| Compound | Symmetry | Functional | Result |
|---|---|---|---|
| LaAu4Al8Si | No. 99 | r2SCAN | convex hull distance ΔE_hull 12 meV/atom; cohesive energy 4.23 eV per atom; density of states at the Fermi level 0.27 per eV per atom; bare Sommerfeld coefficient 8.8 mJ/(mol K²); density 7.41 g/cm^3; formation energy with SOC -0.618 eV per atom |
| Mn2Ga2Si | P-3m1 | PBEsol+DMFT | Sommerfeld coefficient 81.05 mJ/(mol K²) |